Simulation summary

VNb2C2 (space group C2/m) by DFT (r2SCAN) -> permittivity at 633 nm (ε1) 3.5, permittivity at 633 nm (ε2) 20